Simulation summary

[HSE06+D3(BJ)] Ta4C2Se3S [Pm, monoclinic]: cell volume = 159.4 Å³, number of formula units Z = 1